Computed values

cesium palladium phosphide Cs2PdP2 (Cmcm) by r2SCAN+rVV10 → maximum local magnetic moment 0.13 Bohr magnetons, μ_0M_s 0.00 T, abs((N_↑ − N_↓)/(N_↑ + N_↓)) at EF 0.0 %, lowest energy among non-FM spin configurations, referenced to FM -10.8 meV per magnetic atom
Zr-Mn-Ir compound ZrMnIr2 (Fm-3m) by DFT-r2SCAN → maximum local magnetic moment 4.10 Bohr magnetons, μ_0M_s 0.90 T, abs((N_↑ − N_↓)/(N_↑ + N_↓)) at EF 68 %, lowest energy among non-FM spin configurations, referenced to FM 66 meV per magnetic atom
La-Yb compound La2Yb (P-3m1) by DFT-r2SCAN → maximum local magnetic moment 0.05 Bohr magnetons, μ_0M_s 0.01 T, abs((N_↑ − N_↓)/(N_↑ + N_↓)) at EF 20 %, lowest energy among non-FM spin configurations, referenced to FM 12 meV per magnetic atom
MgMn2N2 (C2/m) by r2SCAN+rVV10 → maximum local magnetic moment 3.04 Bohr magnetons, μ_0M_s 0.00 T, abs((N_↑ − N_↓)/(N_↑ + N_↓)) at EF 0.0 %, lowest energy among non-FM spin configurations, referenced to FM -1161 meV per magnetic atom
lithium manganese tin oxide Li3MnSn2O7 (C2/c) by r2SCAN+U → maximum local magnetic moment 3.36 Bohr magnetons, μ_0M_s 0.00 T, lowest energy among non-FM spin configurations, referenced to FM -5 meV per magnetic atom
lutetium iron phosphide Lu2FeP2 (Pn-3m) by DFT-PBE → maximum local magnetic moment 1.89 Bohr magnetons, μ_0M_s 0.24 T, abs((N_↑ − N_↓)/(N_↑ + N_↓)) at EF 51 %, lowest energy among non-FM spin configurations, referenced to FM 41 meV per magnetic atom
Mn-Fe-Ni-Cu compound Mn2FeNiCu (Cmmm) by DFT-r2SCAN → maximum local magnetic moment 3.63 Bohr magnetons, μ_0M_s 0.00 T, abs((N_↑ − N_↓)/(N_↑ + N_↓)) at EF 0.0 %, lowest energy among non-FM spin configurations, referenced to FM -69.9 meV per magnetic atom
strontium ruthenium vanadium oxide SrRuVO5 (C2/c) by DFT-r2SCAN → maximum local magnetic moment 0.45 Bohr magnetons, μ_0M_s 0.11 T, abs((N_↑ − N_↓)/(N_↑ + N_↓)) at EF 37 %, lowest energy among non-FM spin configurations, referenced to FM 14.1 meV per magnetic atom
manganese selenide MnSe (P42cm) by DFT-PBE → maximum local magnetic moment 4.05 Bohr magnetons, μ_0M_s 0.00 T, lowest energy among non-FM spin configurations, referenced to FM -95 meV per magnetic atom
NpCoB4 (P4/mmm) by DFT-r2SCAN → maximum local magnetic moment 3.17 Bohr magnetons, μ_0M_s 0.73 T, abs((N_↑ − N_↓)/(N_↑ + N_↓)) at EF 33 %
YBeI (P-3m1) by r2SCAN+rVV10 → maximum local magnetic moment 0.06 Bohr magnetons, μ_0M_s 0.04 T, abs((N_↑ − N_↓)/(N_↑ + N_↓)) at EF 19 %
lanthanum aluminum molybdenum oxide La2AlMoO6 (R-3) by DFT-r2SCAN → maximum local magnetic moment 1.56 Bohr magnetons, μ_0M_s 0.00 T, lowest energy among non-FM spin configurations, referenced to FM -11.6 meV per magnetic atom